DFT results

InPO4 (Pnma)
functional: DFT-HSE06
net moment: 0.00 μB per formula unit

NaCu4CrF12 (Cmmm)
functional: DFT-r2SCAN
remark: another spin order may be lower
net moment: 7.00 μB per formula unit

Cs6Ni2O5 (C2/m)
functional: PBE+U
net moment: 0.00 μB per formula unit

Mn2Fe2Pd5PtNi6 (Fmmm)
functional: SOGGA11
remark: another spin order may be lower
net moment: 18.50 μB per formula unit

LaHSe (P6_3/mmc)
functional: DFT-r2SCAN
net moment: 0.00 μB per formula unit

V3O5F (Pmn2_1)
functional: r2SCAN+U+rVV10
remark: the magnetic order is undecided
net moment: 4.00 μB per formula unit

FeCl4 (Cmmm)
functional: r2SCAN+rVV10
net moment: 0.00 μB per formula unit

LaPdGe (Imm2)
functional: DFT-r2SCAN
net moment: 0.00 μB per formula unit